Computed values

GGA-PBEsol run on MnNi4 in Immm finished: electron phonon coupling lambda (carriers by spin, minority) = 0.35, transport electron phonon coupling (carriers by spin, minority) = 0.41
PBEsol with spin–orbit coupling run on MgTa₃Ru₄ in I4/mmm finished: electron phonon coupling lambda = 0.41, three lowest branches share of lambda = 18 %, superconducting temperature = 0.36 K, superconducting temperature anisotropic = 0.84 K, superconducting temperature by McMillan's formula = 0.41 K, superconducting temperature by Allen and Dynes formula = 0.42 K
r²SCAN run on ScB₄ in P4/mbm finished: electron phonon coupling lambda = 0.35, three lowest branches share of lambda = 24 %, superconducting temperature = 0.14 K, superconducting temperature anisotropic = 0.13 K, superconducting temperature by McMillan's formula = 0.16 K, superconducting temperature by Allen and Dynes formula = 0.16 K
r²SCAN run on CaBi in P6₃/mmc finished: electron phonon coupling lambda = 0.40, three lowest branches share of lambda = 52 %, superconducting temperature = 0.14 K, superconducting temperature anisotropic = 1.2 K, superconducting temperature by McMillan's formula = 0.18 K, superconducting temperature by Allen and Dynes formula = 0.18 K
r²SCAN run on LaNiZn in P6̄2m finished: electron phonon coupling lambda = 0.92, three lowest branches share of lambda = 24 %, superconducting temperature = 5.4 K, superconducting temperature anisotropic = 5.6 K, superconducting temperature by McMillan's formula = 5.6 K, superconducting temperature by Allen and Dynes formula = 5.9 K
r²SCAN run on Ti2Ge3Si in Pmma finished: electron phonon coupling lambda = 0.19, three lowest branches share of lambda = 10 %, superconducting temperature = 0.00 K, superconducting temperature anisotropic = 0.00 K, Sommerfeld coefficient with phonon enhancement = 4.2 mJ/(K² mol of formula units), states of both spins at Fermi level = 0.25 per eV per atom
r²SCAN run on CaAu in Cmcm finished: electron phonon coupling lambda = 0.35, three lowest branches share of lambda = 43 %, superconducting temperature = 0.00 K, superconducting temperature anisotropic = 0.00 K, Sommerfeld coefficient with phonon enhancement = 4.3 mJ/(K² mol of formula units), states of both spins at Fermi level = 0.68 per eV per atom
r²SCAN run on ZrRu₂ in P6₃/mmc finished: electron phonon coupling lambda = 0.86, three lowest branches share of lambda = 12 %, superconducting temperature = 7.6 K, superconducting temperature anisotropic = 8.3 K, superconducting temperature by McMillan's formula = 7.9 K, superconducting temperature by Allen and Dynes formula = 8.3 K [expt.: superconducting temperature 1.84 K (C14)]
r²SCAN run on Mg₂Tl in P6̄2m finished: electron phonon coupling lambda = 0.53, three lowest branches share of lambda = 34 %, superconducting temperature = 0.76 K, superconducting temperature anisotropic = 0.83 K, superconducting temperature by McMillan's formula = 0.97 K, superconducting temperature by Allen and Dynes formula = 0.99 K
r²SCAN run on Sc₄Ni₃Rh in Pmmm finished: electron phonon coupling lambda = 0.24, three lowest branches share of lambda = 27 %, superconducting temperature = 0.00 K, superconducting temperature anisotropic = 0.00 K, Sommerfeld coefficient with phonon enhancement = 14 mJ/(K² mol of formula units), states of both spins at Fermi level = 0.60 per eV per atom
r²SCAN run on rhombohedral Ni₃C finished: electron phonon coupling lambda = 0.36, three lowest branches share of lambda = 30 %, superconducting temperature = 0.15 K, superconducting temperature anisotropic = 0.17 K, superconducting temperature by McMillan's formula = 0.16 K, superconducting temperature by Allen and Dynes formula = 0.16 K
PBEsol with spin–orbit coupling run on α-Ta₂C finished: electron phonon coupling lambda = 0.16, three lowest branches share of lambda = 49 %, superconducting temperature = 0.00 K, superconducting temperature anisotropic = 0.00 K, Sommerfeld coefficient with phonon enhancement = 1.7 mJ/(K² mol of formula units), states of both spins at Fermi level = 0.21 per eV per atom [expt.: superconducting temperature 3.26 K]
r²SCAN run on YNi2P2 in I4/mmm finished: electron phonon coupling lambda = 0.28, three lowest branches share of lambda = 29 %, superconducting temperature = 0.00 K, superconducting temperature anisotropic = 0.00 K, Sommerfeld coefficient with phonon enhancement = 4.9 mJ/(K² mol of formula units), states of both spins at Fermi level = 0.32 per eV per atom
r²SCAN run on Sc₃Sb₂Te in Immm finished: electron phonon coupling lambda = 0.20, three lowest branches share of lambda = 13 %, superconducting temperature = 0.00 K, superconducting temperature anisotropic = 0.00 K, Sommerfeld coefficient with phonon enhancement = 6.3 mJ/(K² mol of formula units), states of both spins at Fermi level = 0.37 per eV per atom
r²SCAN run on Ti4C3 in C2/m finished: electron phonon coupling lambda = 0.34, three lowest branches share of lambda = 20 %, superconducting temperature = 0.15 K, superconducting temperature anisotropic = 0.24 K, superconducting temperature by McMillan's formula = 0.17 K, superconducting temperature by Allen and Dynes formula = 0.17 K
r²SCAN run on Sc₂MgGa₂ in P4/mbm finished: electron phonon coupling lambda = 0.41, three lowest branches share of lambda = 16 %, superconducting temperature = 0.38 K, superconducting temperature anisotropic = 0.45 K, superconducting temperature by McMillan's formula = 0.44 K, superconducting temperature by Allen and Dynes formula = 0.45 K